Simulation summary

AgSeO4 in C2/c by r2SCAN and HSE06 → ωLO,max 890 cm^-1
MgHgO2 in C2/c by r2SCAN meta-GGA → ωLO,max 702 cm^-1
MnSe2O5 in Pbcn, No. 60 by r2SCAN+U and HSE06 → ωLO,max 898 cm^-1
CuCs2Br4 in Pnma, No. 62 by r2SCAN+rVV10 and HSE06 → ωLO,max 251 cm^-1